First-principles data

Compound; Space group; Case; Method; Remark; Result
ZrPt; Cmcm, #63; -; r²SCAN; -; "elastic constant (C11) 215 GPa; elastic constant (C12) 113 GPa; elastic constant (C13) 164 GPa; elastic constant (C22) 293 GPa; elastic constant (C23) 143 GPa; elastic constant (C33) 276 GPa"
Sr3Au8Ge3; Pnnm, #58; -; r²SCAN; -; states at Fermi level with spin-orbit coupling 0.30 per eV per atom
Ca2MnPt3; R-3m, #166; -; r²SCAN; -; "field gradient Vzz (Ca) -0.13 ×10²¹ V/m²; field gradient's asymmetry (Ca) 0.00; quadrupole coupling size (Ca) 0.128 MHz; highest NQR line (Ca) 0.027 MHz; field gradient Vzz (Mn) -7.22 ×10²¹ V/m²; field gradient's asymmetry (Mn) 0.00"
MgMoSe4; P2/c, #13; -; r²SCAN; -; volume 23.6 Å³/atom
Na4P4O8N4H4·2H2O; C2/c; (100) surface, ending in half a plane of Na2H2 over O, from the bulk band edges; r²SCAN; -; surface ionization energy 4.80 eV
Cu2ZnSiSe4; Pmn2_1, #31; indium replacing zinc, 1 in every 4 substituted; GGA-PBEsol; -; substitution energy 1.22 eV
Cs3Ac(AsO4)2; P-3m1, #164; -; r²SCAN; -; "hole mass (in the ab plane) 6.6 m_e; hole mass (along c) 12 m_e"
Zn-Sn-W-O glass (cation ratio Zn:Sn:W = 53:34:13); -; -; r²SCAN+rVV10; a learned potential made the glass; "harmonic heat capacity (100 K) 0.184 J/(g K); harmonic heat capacity (150 K) 0.263 J/(g K); harmonic heat capacity (200 K) 0.323 J/(g K); harmonic heat capacity (250 K) 0.368 J/(g K); harmonic heat capacity (300 K) 0.401 J/(g K); harmonic heat capacity (400 K) 0.443 J/(g K)"
ZrSi2(021) on top of ZrSe3(001); -; -; r²SCAN+rVV10 with HSE06 band edges; this method failed a lab check: a barrier's change between two metals on one substrate; "electron barrier 0.09 eV; hole barrier 0.86 eV"
YFeBN; P4/nmm, #129; -; r²SCAN; -; "quadrupole coupling size (B) 1.33 MHz; highest NQR line (B) 0.666 MHz; field gradient Vzz (N) -0.36 ×10²¹ V/m²; field gradient's asymmetry (N) 0.00; quadrupole coupling size (N) 0.179 MHz; highest NQR line (N) 0.135 MHz"
HIO3; P2_12_12_1, #19; -; r²SCAN; signs depend on the cell's orientation; second-harmonic coefficient (d14) 6.63 pm/V
La2YRh; Pnma; -; r²SCAN; -; "site moments (La) 0.05 μB; site moments (Y) 0.06 μB"
ScSbSe3; R3m; -; r²SCAN+rVV10 shifted to the HSE06 gap; -; "refractive index at long wavelengths 3.63; electronic permittivity 13.1; refractive index at 589 nm 4.52; birefringence at long wavelengths 0.233; birefringence at 589 nm 0.315; onset of direct absorption at 1 per μm 1.26 eV"
SrGaAlTe4; P4/nbm, #125; hole-type charge carriers; HSE06 with spin–orbit coupling; -; "highest power factor over relaxation time (300 K) 6.0 ×10¹⁰ W/(m K² s); highest power factor over relaxation time (600 K) 17 ×10¹⁰ W/(m K² s); highest power factor over relaxation time (900 K) 27 ×10¹⁰ W/(m K² s)"
ScOCl; Pmmn; O vacancy, in the growth that favours it most; r²SCAN+rVV10 with HSE06 band edges; -; "formation energy with Fermi level at valence band top (charge +2) -6.00 eV; formation energy with Fermi level at valence band top (charge +1) -3.25 eV; formation energy with Fermi level at valence band top (charge 0) 0.48 eV; formation energy with Fermi level at valence band top (charge -1) 5.84 eV; formation energy with Fermi level at valence band top (charge -2) 11.63 eV"
B2 CoAl; Pm-3m; -; DFT-LDA; -; "density of states within about 0.2 eV of the Fermi level 0.465 states/eV per atom; mean Fermi velocity 3.228 10⁵ m/s"
Sr2IrRh4Sb3; P-4m2, #115; neutral rhodium vacancy defect (site 1 of 3), pure-element reservoirs, 30-atom supercell; HSE; doubtful: it includes the strain energy of another functional's geometry; formation energy 1.61 eV
body-centered tetragonal NbO2; I4_1/a, #88; hole-type charge carriers; r²SCAN with spin–orbit coupling; "The undoped crystal's own electrons and holes change the coefficient by 10 μV/K or more up to 10¹⁹ per cm³ at 600 K and up to 10²⁰ at 900 K, and the second set's often at heavier doping and lower temperature too. Those values, of which some even have their sign reversed, hang on the gap, and on giving electrons and holes the same relaxation time. r2SCAN usually makes a gap too narrow. HSE06 gives these bands a gap of 1.49 eV; The holes are so heavy that they may hop rather than move in bands, which the calculation assumes"; "highest power factor over relaxation time (300 K) 10 ×10¹⁰ W/(m K² s); highest power factor over relaxation time (600 K) 17 ×10¹⁰ W/(m K² s); highest power factor over relaxation time (900 K) 19 ×10¹⁰ W/(m K² s)"
Pt4AlSnGe2; Cmc21; (110) surface; r²SCAN; -; work function 4.71 eV
SiN1.333 glass; -; gallium replacing silicon, ⟨…⟩ over sites; HSE; "this method missed its lab check in oxides; a learned potential made the glass; only 2 of 6 sites gave a value"; "vertical level above valence band (charge 0 to -1) 1.83 eV; vertical level below conduction band (charge 0 to -1) 2.62 eV"
Ir(110) covered by YAlO3(001); -; -; r²SCAN+rVV10; "an idealized interface; this method failed its lab check"; "inverse interface capacitance with relaxed ions -0.8 m²/F; added equivalent oxide thickness with relaxed ions -0.3 Å"
NiCuSn2; P-3m1, #164; -; r²SCAN; -; "states at the Fermi level per eV per atom of its element (Ni 3d) 0.44; states at the Fermi level per eV per atom of its element (Cu 3d) 0.11; states at the Fermi level per eV per atom of its element (Sn 5s) 0.055; states at the Fermi level per eV per atom of its element (Sn 5p) 0.36"
Sn2Sb2STe4; P-3m1, #164; -; DFT-LDA; -; lowest optical phonon at the zone centre (negative if imaginary) 31.04 cm⁻¹
BaTe2O6; Cmcm, #63; -; r²SCAN; -; "field gradient Vzz (Ba) -9.14 ×10²¹ V/m²; field gradient's asymmetry (Ba) 0.22; quadrupole coupling size (Ba) 52.1 MHz; highest NQR line (Ba) 26.3 MHz"
Ga4SnO7; Pmn2_1, #31; -; r²SCAN; signs depend on the cell's orientation; "Pockels coefficient (r42) -2.34 pm/V; Pockels coefficient (r51) -1.98 pm/V; Pockels coefficient (r13) -1.46 pm/V; Pockels coefficient (r23) -1.31 pm/V; Pockels coefficient (r33) -0.90 pm/V"
CaTiN2; Pmmn, #59; temperature: 300 K; r²SCAN; -; "lattice thermal conductivity within one 100 nm grain (a) 5.8 W/(m K); lattice thermal conductivity within one 100 nm grain (b) 7.3 W/(m K); lattice thermal conductivity within one 100 nm grain (c) 5.2 W/(m K)"
La2PtGa10; I4/mmm, #139; -; r²SCAN; -; "electrons per atom (filled shells, Ga 4s) 1.0; band centre from the Fermi level (filled shells, Ga 4s) -6.97 eV; electrons per atom (filled shells, Ga 4p) 2.1; band centre from the Fermi level (filled shells, Ga 4p) -3.78 eV"
Hf2Al2C3; C2/m; -; MACE-MPA-0 (machine-learned potential); -; "shear modulus (Hill average) 113.6 GPa; Young's modulus (Hill average) 281.1 GPa; Poisson's ratio (Hill average) 0.238; longitudinal speed of sound in a polycrystal 6.299 km/s; transverse speed of sound in a polycrystal 3.695 km/s; elastic Debye temperature 522.0 K"
RbLiWO4; I-4, #82; -; GGA-PBEsol; doubtful; hole mass (harmonic mean over directions) 4.477 m_e
NdMoO4Cl; Pbam, #55; -; r²SCAN; -; formation energy -2.72 eV/atom
C20H20F6O4PS12; P-1; -; r²SCAN+rVV10; -; "electrons per atom (filled shells, O 2p) 4.2; band centre from the Fermi level (filled shells, O 2p) -5.29 eV; electrons per atom (filled shells, S 3p) 3.8; band centre from the Fermi level (filled shells, S 3p) -4.59 eV; electrons per atom (filled shells, F 2p) 5.4; band centre from the Fermi level (filled shells, F 2p) -6.20 eV"
Ruddlesden-Popper Ba2RuO4; -; -; r²SCAN; -; "plasma frequency 2.42 eV; rms Fermi velocity 3.51 ×10⁵ m/s; resistivity times mean free path 31.7 ×10⁻¹⁶ Ω m²; lowest plasma frequency 0.55 eV; highest plasma frequency 2.94 eV; resistivity times mean free path along best axis 21.8 ×10⁻¹⁶ Ω m²"